compound & symmetry & theory & result \\
\hline
Pd4Te3Se5 & P3m1 & DFT-PBEsol & unit cell volume 250.7 Å³; number of atoms in the cell 12; volume per atom 20.89 Å³ \\
TiIrSi & Pnma & DFT (r2SCAN) & cell volume V 173.5 Å³; number of formula units Z 4 \\
MoV5N6 & P-62m, no. 189 & DFT (r2SCAN) & unit cell volume 105.0 Å³; number of formula units Z 1 \\
Zn2AuBaGe & I4mm, no. 107 & DFT (r2SCAN) & conventional cell volume (10 atoms) 220.4 Å³ \\
Ni3Si & Pm-3m & DFT-PBEsol & unit cell volume 41.44 Å³; number of formula units Z 1 \\
NiPtHf2Si4 & Pm, no. 6 & DFT (LDA) & volume of the unit cell (Z = 1) 122.7 Å³ \\
Hf2CN4 & P-3m1, no. 164 & DFT (LDA) & volume of the conventional unit cell (7 atoms) 82.64 Å³ \\
AgSb3 & R-3m, no. 166 & OFR2 & unit cell volume (hexagonal axes, 12 atoms) 306.9 Å³ \\
Cu2SnS3 & Cc & HISS & volume of the conventional unit cell (Z = 4) 482.8 Å³ \\
RuWP2 & Pmn21, no. 31 & PET-OMat-S (machine-learned potential) & unit cell volume (Z = 2) 113.5 Å³; volume per atom 14.18 Å³ \\
ordered In0.5Ga0.5As & P3m1, no. 156 & SevenNet-l3i5+D3(BJ) (machine-learned potential) & cell volume V (4 atoms) 103.0 Å³ \\
SrTa2Sb2O11 & Cm & DFT-PBEsol & unit cell volume (Z = 2) 495.8 Å³; volume per atom 15.49 Å³ \\
AgRuSrP & P4/nmm, no. 129 & DFT-PBEsol & cell volume (Z = 2) 169.6 Å³ \\
In6NP4As & P3m1, no. 156 & SevenNet-l3i5 (machine-learned potential) & unit cell volume (12 atoms) 299.9 Å³ \\
Ga4P2AsSb & P3m1, no. 156 & TPSS & volume of the unit cell (8 atoms) 186.7 Å³ \\
ScYSi & P4/nmm, no. 129 & hybrid DFT (HSE06) & unit cell volume (6 atoms) 136.6 Å³ \\
WRuNbTe6 & Cm, no. 8 & r2SCAN+rVV10 & cell volume 479.2 Å³; number of formula units Z 2 \\
B2 cobalt aluminide & - & DFT (r2SCAN) & unit cell volume (Z = 1) 22.50 Å³ \\
CoZr2Ge & P21/m, no. 11 & DFT-PBEsol & conventional cell volume 138.3 Å³; number of formula units Z 2; volume per atom 17.29 Å³ \\
ZnCu6Ge & P-6m2, no. 187 & DFT-PBEsol & unit cell volume (Z = 1) 95.60 Å³ \\
HgGe3C2 & P3m1, no. 156 & DFT-PBEsol & volume of the conventional unit cell (6 atoms) 98.96 Å³ \\
Ag3LuTe3 & R-3, no. 148 & r2SCAN+rVV10 & unit cell volume (hexagonal axes) 1123 Å³; number of atoms in the cell 42 \\
ScSI & Pmmn & DFT (r2SCAN) & conventional cell volume (Z = 2) 186.6 Å³ \\
2H-niobium diselenide & - & r2SCAN+rVV10 & conventional cell volume (6 atoms) 135.7 Å³ \\